Within r2SCAN+rVV10, SnHfO3 (R-3, No. 148) is found to have a zz component of the Hf electric-field-gradient tensor in its principal axis system of 13.9 ×10²¹ V/m², a quadrupole asymmetry parameter for hafnium of 0.00, an abs(CQ) for Hf of 1134 MHz, a max. NQR freq. (Hf) of 243 MHz, a zz component of the Sn electric-field-gradient tensor in its principal axis system of -19.0 ×10²¹ V/m² and a quadrupole asymmetry parameter for tin of 0.00. RuMnNa2O6 (P21/c, No. 14) was studied in r2SCAN+U, where its zz component of the Na electric-field-gradient tensor in its principal axis system equals 0.67 ×10²¹ V/m², its quadrupole asymmetry parameter for sodium equals 0.98, its abs(CQ) for Na equals 1.67 MHz, its max. NQR freq. (Na) equals 0.961 MHz, its zz component of the Mn electric-field-gradient tensor in its principal axis system equals -0.15 ×10²¹ V/m² and its quadrupole asymmetry parameter for manganese equals 0.72. Ca2CmNbO6 (Pc, No. 7) was studied in DFT-r2SCAN, where its zz component of the Nb electric-field-gradient tensor in its principal axis system equals -3.34 ×10²¹ V/m², its quadrupole asymmetry parameter for niobium equals 0.60, its abs(CQ) for Nb equals 25.9 MHz and its max. NQR freq. (Nb) equals 4.18 MHz. NiMgP4O12 (C2/c, No. 15) was studied in r2SCAN+U, where its zz component of the Mg electric-field-gradient tensor in its principal axis system equals 0.68 ×10²¹ V/m², its quadrupole asymmetry parameter for magnesium equals 0.41, its abs(CQ) for Mg equals 3.28 MHz, its max. NQR freq. (Mg) equals 0.955 MHz, its zz component of the Ni electric-field-gradient tensor in its principal axis system equals -2.56 ×10²¹ V/m² and its quadrupole asymmetry parameter for nickel equals 0.04.